Simulation summary

We ran PBE+D3(BJ) on VSnS4 [P2/m, No. 10] and found that its unit-cell volume (6 atoms) is 116.9 Å³.
When Zr9Co7In14 [Fm-3m, No. 225] is calculated with r²SCAN+rVV10, the unit-cell volume is 2312 Å³ and the number of formula units Z is 4.
When La3ScAl2O9 [Cmmm] is calculated with DFT-PBEsol, the unit-cell volume (30 atoms) is 344.6 Å³.
When Rb2TeCl4Br2 [I4/mmm] is calculated with CHGNet 0.3.0 (machine-learned potential), the unit-cell volume (Z = 2) is 614.9 Å³.
We ran DFT (r2SCAN) on hcp Al [P6_3/mmc, No. 194] and found that its unit-cell volume (2 atoms) is 32.06 Å³ and its volume per atom is 16.03 Å³.
When Zr6MnFe [Amm2, No. 38] is calculated with DFT (r2SCAN), the unit-cell volume (Z = 2) is 330.9 Å³ and the volume per atom is 20.68 Å³.
When NiSb3O6 [P4_2, No. 77] is calculated with r²SCAN+U+rVV10, the unit-cell volume (Z = 8) is 1243 Å³.
We ran DFT (r2SCAN) on Au2ZnSiS4 [Pmn21] and found that its unit-cell volume is 338.5 Å³ and its number of formula units Z is 2.
When Li5Cu2O4(O2)2 [Amm2, No. 38] is calculated with DFT-PBE, the unit-cell volume (Z = 2) is 292.2 Å³.
We ran DFT (LDA) on gamma-CuBr and found that its unit-cell volume is 166.8 Å³, its number of atoms in the cell is 8 and its volume per atom is 20.85 Å³.
We ran DFT (r2SCAN) on GaRhF6 [R-3, No. 148] and found that its unit-cell volume (hexagonal axes, Z = 3) is 278.4 Å³.
We ran revPBE on WC-type NbN and found that its unit-cell volume (2 atoms) is 22.17 Å³.
When Cu2CdTiSe4 [I-42m] is calculated with hybrid DFT (HSE06), the unit-cell volume is 378.2 Å³, the number of atoms in the cell is 16 and the volume per atom is 23.64 Å³.
When Pt2AgAu5 [I4/mmm, No. 139] is calculated with EAM (force field), the unit-cell volume is 260.8 Å³ and the number of atoms in the cell is 16.
When Ca4Pd4ZnAg [C2/m] is calculated with hybrid DFT (HSE06), the unit-cell volume is 440.6 Å³ and the number of formula units Z is 2.
When GeSn3O8 [Pmmm] is calculated with r²SCAN+D3(BJ), the unit-cell volume is 136.1 Å³, the number of formula units Z is 1 and the volume per atom is 11.34 Å³.
When MnNi5P [P4/mmm] is calculated with DFT-PBEsol, the unit-cell volume (7 atoms) is 77.85 Å³ and the volume per atom is 11.12 Å³.
We ran SCAN on CsTlSe [P4/nmm, No. 129] and found that its unit-cell volume (Z = 2) is 231.9 Å³.
When CsCl-type LiAg [Pm-3m, No. 221] is calculated with SevenNet-0 (machine-learned potential), the unit-cell volume (2 atoms) is 32.29 Å³.
When orthorhombic La2CuO4 is calculated with r²SCAN+U, the unit-cell volume is 383.0 Å³ and the number of atoms in the cell is 28.
When SrTa2O6 [P4/mmm, No. 123] is calculated with MACE-MPA-0 (machine-learned potential), the unit-cell volume (Z = 1) is 126.9 Å³.
When zinc-blende SiC is calculated with AM05, the unit-cell volume (Z = 4) is 82.65 Å³.
We ran r²SCAN+rVV10 on RhTi3Te5 [P6_3mc, No. 186] and found that its unit-cell volume is 424.8 Å³ and its number of formula units Z is 2.
When CdHgO2 [P4/nmm] is calculated with SOGGA, the unit-cell volume (8 atoms) is 108.4 Å³ and the volume per atom is 13.54 Å³.